| compound | theory | remark | result |
|---|---|---|---|
| glassy SiO1.286N0.476 | r2SCAN+rVV10 | a learned potential made the glass; this method failed its lab check; its conductivities tend to be low | Allen-Feldman thermal conductivity at 100 K 0.442 W m-1 K-1; Allen-Feldman thermal conductivity at 150 K 0.661 W m-1 K-1; Allen-Feldman thermal conductivity at 200 K 0.821 W m-1 K-1; Allen-Feldman thermal conductivity at 250 K 0.941 W m-1 K-1; Allen-Feldman thermal conductivity at 400 K 1.16 W m-1 K-1; Allen-Feldman thermal conductivity at 500 K 1.24 W m-1 K-1 |
| glassy Si40Te8Se52 | r2SCAN+rVV10 | a learned potential made the glass; this method failed its lab check; its conductivities tend to be low | Allen-Feldman thermal conductivity at 100 K 0.132 W m-1 K-1; Allen-Feldman thermal conductivity at 150 K 0.148 W m-1 K-1; Allen-Feldman thermal conductivity at 200 K 0.157 W m-1 K-1; Allen-Feldman thermal conductivity at 250 K 0.163 W m-1 K-1; Allen-Feldman thermal conductivity at 400 K 0.172 W m-1 K-1; Allen-Feldman thermal conductivity at 500 K 0.174 W m-1 K-1 |
| glassy Si0.76La0.24O1.414N0.31 | r2SCAN+rVV10 | a learned potential made the glass; this method failed its lab check; its conductivities tend to be low | Allen-Feldman thermal conductivity at 600 K 0.891 W m-1 K-1 |
| glassy 80ZnO·12SnO2·8HfO2 | r2SCAN+rVV10 | a learned potential made the glass; this method failed its lab check; its conductivities tend to be low | Allen-Feldman thermal conductivity at 600 K 0.879 W m-1 K-1 |